LDA run on MgCdPt2In2 in No. 115, (001) plane strained biaxially by +2%, remaining dimensions unchanged finished: electronic density of states near the Fermi level (within about 0.2 eV) = 0.419 states/eV per atom
r2SCAN with HSE06 band edges run on Cu2ZnSiTeS3 in No. 8, Mg(Cu), at the allowed chemical potentials that minimize its formation energy (remark: further charges may be stable) finished: formation energy for E_F in the middle of the band gap = 1.23 eV
r2SCAN+U+rVV10 run on Ni(BF4)F in No. 85 finished: calculated lowest direct bandgap = 4.74 eV
r²SCAN run on Ca2LaTaO6 in No. 7 finished: highest thickness-shear piezoelectric coupling K² = 1.6 %, maximum effective transverse piezoelectric coefficient e_31,f = 1.08 C m⁻², max. energy harvesting FoM = 3.6 GPa
HSE03 run on gadolinium orthoniobate (GdNbO4) in No. 13, (010) slab, film thickness 10.9 Å finished: surface electron affinity χ = 3.42 eV
r²SCAN run on BaRhZn2In in No. 123 finished: volume = 24.7 A^3/atom
r²SCAN run on GdWGe in No. 129 finished: volume = 20.2 A^3/atom
PET-OMat-S (machine-learned potential) run on MoFeIr2 in No. 119 finished: minimum optical phonon frequency ω_min at the Γ point (imaginary modes negative) = 116.9 cm^-1
r2SCAN+DMFT at 600 K with a fixed double counting, paramagnetic run on ε-Fe5Al8, double counting: fixed, bands: r2scan, kelvin: 600 finished: paramagnetic DMFT band gap = 0.0 eV, max. long-lived local moment m_z (DMFT, PM phase) = 1.20 μB, highest DMFT-calculated instantaneous local moment along the quantization axis = 1.98 μB
r2SCAN+U run on Na2InCrF8 in Cmmm finished: magnetic moment at the Cr site = 2.38 μB
r²SCAN run on Li3PS4 in Pmn21, (100) surface, ending in Li over S finished: calculated electronic band gap of the surface = 2.87 eV
r²SCAN run on α-caesium bifluoride in No. 140 finished: hull distance = 0.0 meV/atom, atomization energy per atom = 3.61 eV/atom, ρ_calc = 3.91 g/cm³ [experimental value: density = 3.86 g/cm³ (tetragonal, 298 K)]
r²SCAN run on In4Ga3N2As5 in No. 160 finished: a = 3.971 Å, unit-cell edge length c = 68.61 Å, ρ_calc = 5.694 g/cm³, average distance from each atom to its closest neighbor = 2.360 Å
r²SCAN run on PdAuAg2Sn6 in No. 3 finished: a = 5.960 Å, unit-cell edge length b = 6.528 Å, unit-cell edge length c = 6.639 Å, ρ_calc = 8.720 g/cm³, average distance from each atom to its closest neighbor = 2.776 Å, angle β between the conventional lattice vectors a and c = 114.8 °
r2SCAN+rVV10 with HSE06 band edges run on Na3SmBr6 in No. 148, V(Br), at the allowed chemical potentials that minimize its formation energy finished: formation energy for E_F in the middle of the band gap = 0.01 eV
r2SCAN+rVV10 run on orthorhombic PtGe2(101)/chalcopyrite-type ZnSnSb2(100) interface (remark: this method failed a lab check: work of separation) finished: work of separation per unit area = 1.02 J/m²
GGA-PBEsol run on BaCaP in No. 129 (remark: without LO-TO splitting) finished: ω_max(Γ) = 243 cm^-1
r²SCAN run on Nb2Ga3 in No. 83 finished: ε″ (interband, 3 eV) = 16, ε″ (interband, 5 eV) = 13
r²SCAN run on monoclinic hafnium dioxide, Si(Hf)–V(Hf) complex (remark: Si_Hf–v_Hf(-4) may not be converged; Si_Hf–v_Hf can rearrange into a lower defect; v_Hf(-4) may not be converged) finished: pair binding energy (Si(Hf) (q = 0) + V(Hf) (q = -4) ⇌ (Si(Hf)-V(Hf)) (q = -4), > 0 is attractive) = 2.26 eV
r²SCAN run on TlYbS2 in R-3m, (10-14) surface, ending in S over TlYb finished: local moment on the ytterbium atoms nearest the surface = 0.68 μB
r2SCAN + SOC run on calcium magnesium silicide (CaMgSi) in No. 216 finished: spin-orbit-induced spin splitting in the valence band = 1 meV, SOC-induced conduction-band spin splitting = 0.00 meV
r²SCAN run on Zr4PdAg in No. 123 finished: formation energy per atom = -0.30 eV/atom
HSE run on Ta2ZrGe6 in C222 finished: formation energy per atom = -0.39 eV/atom
r2SCAN+rVV10 with HSE06 band edges run on I4/mmm In(101) on Pnma BaI2(001), fit 3 (remark: this method failed a lab check: a barrier's change between two metals on one substrate) finished: electron injection barrier = 1.75 eV, hole injection barrier = 2.15 eV
r²SCAN run on In11Sb3O24 in P1 finished: minimum antimony–oxygen bond distance d_min = 1.95 Å, minimum indium–oxygen bond distance d_min = 2.05 Å
r²SCAN run on yttrium platinum borocarbide (YPt2B2C) in No. 139 finished: CIELAB lightness = 68, a* value = 1, CIELAB b* = -3, C* (CIELAB color) = 4
r²SCAN run on Cs3K2AuBi2 in No. 166 finished: bandgap (r2SCAN, SOC not included) = 1.05 eV
r2SCAN+rVV10 run on Cs3Np3ZrS8 in No. 166 finished: in-plane (ab) hole effective mass = 0.75 mₑ, m*_h,∥c = 16 mₑ
r2SCAN+rVV10 run on InTeI in No. 14 finished: electric field gradient (EFG) V_zz at iodine nuclei = 51.0 ×10²¹ V/m², EFG asymmetry parameter η at the I site = 0.06, modulus of the iodine nuclear quadrupole coupling e²Qq/h = 849 MHz, frequency of the uppermost I NQR line = 254 MHz
r2SCAN + SOC run on Zn2Sn2As3N in No. 5 (remark: The undoped crystal's own electrons and holes change the coefficient by 10 μV/K or more up to 10¹⁹ per cm³ at 300 K, up to 10²⁰ at 600 K and up to 10²⁰ at 900 K, and the second set's often at heavier doping and lower temperature too. Those values, of which some even have their sign reversed, hang on the gap, and on giving electrons and holes the same relaxation time. r2SCAN usually makes a gap too narrow. HSE06 gives these bands a gap of 0.27 eV) finished: Seebeck coeff. (intrinsic, 3rd most conductive direction, 300 K) = -111 μV/K, Seebeck coeff. (intrinsic, 3rd most conductive direction, 600 K) = -100 μV/K, Seebeck coeff. (intrinsic, 3rd most conductive direction, 900 K) = -100 μV/K
PET-OMAD-S (machine-learned potential) run on Zr4AlGe in No. 97 finished: minimum optical phonon frequency ω_min at the Γ point (imaginary modes negative) = 91.65 cm^-1
r2SCAN+rVV10 run on Mn2Co3Al in Cmmm, +2.25% biaxial strain in the (100) plane, other dimensions held finished: net magnetic moment μ = 1.35 μB/atom